At the MS-PBEl level, MnFePtCo [Imm2, No. 44] shows a magnetic moment of 0.0 μ_B/atom. At the BEEF-vdW level, CoNiZnO4 [Imma] (at 10 GPa) shows a magnetic moment of 0.1 μ_B/atom. At the r2SCAN+U+rVV10 level, Mg4Co8Si16O39ClF9 [P1, No. 1] (remark: the magnetic order is undecided) shows a magnetic moment of 0.3 μ_B/atom. At the r2SCAN+U level, NiV(PO4)2 [P21/m, No. 11] shows a magnetic moment of 0.0 μ_B/atom. At the r2SCAN+rVV10 level, cuprite (Cu2O) shows a magnetic moment of 0.0 μ_B/atom. When PdF3 (LiSbF6 type, R-3) is measured, the saturation moment per atom is 0.225 μB (4.2 K, magnetization vs 1/H). At the DFT-r2SCAN level, PdF3 [P321, No. 150] shows a magnetic moment of 0.1 μ_B/atom. At the r2SCAN+rVV10 level, CuZnGaSe3 [C2221, No. 20] shows a magnetic moment of 0.0 μ_B/atom. At the DFT-r2SCAN level, Sc2AlB6 [P6/mmm, No. 191] shows a magnetic moment of 0.0 μ_B/atom.